Calculated properties

With r2SCAN+rVV10, with independent particles, we obtain for Hf3 O1 Zn1 (Cmcm, no. 63) (gap: HSE06) a thickness for an optical density of 3 at 193 nm of 64 nm, a film's refractive index n at 193 nm of 1.73 and a film's extinction coefficient k at 193 nm of 1.67.